First-principles data

Formula & Symmetry & Case & Functional & Remark & Result \\
\hline
V6O5F19 & P1 & - & r2SCAN+U+rVV10 & - & E_form -2.72 eV/atom \\
ScAlO3 & P21/m, #11 & n-type conduction & r2SCAN+SOC & - & Seebeck coefficient at 900 K and a carrier concentration of 1e+18 cm⁻³ -801 μV/K; Seebeck coefficient at 900 K and a carrier concentration of 1e+19 cm⁻³ -603 μV/K; Seebeck coefficient at 900 K and a carrier concentration of 1e+20 cm⁻³ -405 μV/K; Seebeck coefficient at 900 K and a carrier concentration of 1e+21 cm⁻³ -214 μV/K \\
ScPdCdZn & F-43m, #216 & cell parameters taken from ScPdAuZn & LDA & - & calculated band-gap energy 0.00 eV \\
LaEuPt2Ge4 & Amm2, #38 & - & r2SCAN & - & magnetic moment per atom 0.00 Bohr magnetons per atom \\
FeAl6Ge2 & P-62m & - & r2SCAN & the magnetic order is undecided & largest atomic magnetic moment 1.01 Bohr magnetons; saturation magnetization 0.00 T; modulus of the electron spin polarization P(E_F) 0.00 %; magnetic energy difference ΔE = E_other − E_FM (lowest-energy other order) -3 meV per magnetic atom \\
HgGa4As4S & R3m, #160 & - & r2SCAN+SOC & The undoped crystal's own electrons and holes change the coefficient by 10 μV/K or more up to 10¹⁸ per cm³ at 900 K, and the second set's often at heavier doping and lower temperature too. Those values hang on the gap, and on giving electrons and holes the same relaxation time. r2SCAN usually makes a gap too narrow. HSE06 gives these bands a gap of 1.01 eV & Seebeck coefficient α at 300 K without doping -686 μV/K; Seebeck coefficient α at 600 K without doping -390 μV/K; Seebeck coefficient α at 900 K without doping -269 μV/K \\
Cd2ZnTe3 & Cc, #9 & temperature: 900, bands: hse06, doping: 19 & Boltzmann transport at a constant relaxation time (r2SCAN's bands fitted to HSE06's, with spin-orbit coupling) & - & thermopower at n = 10¹⁹ cm⁻³ and T = 900 K within the constant scattering time approximation -174 μV/K; conductivity effective mass m*_c for 10¹⁹ cm⁻³ n-type doping at 900 K 0.14 m_e; electron Fermi-surface complexity factor (carrier density 10¹⁹ cm⁻³, T = 900 K) 0.8; n-type PF_max (900 K, τ = 10 fs) 6.2 μW/(cm K²); n-type PF_max (best axis, 900 K, τ = 10 fs) 6.3 μW/(cm K²); n-type power factor anisotropy at 900 K (best-axis peak over worst-axis value at the same doping) 1.0 \\
Sr3Mn2Cu2As4 & P-3m1, #164 & - & r2SCAN & - & magnetic moment per atom 0.00 Bohr magnetons per atom \\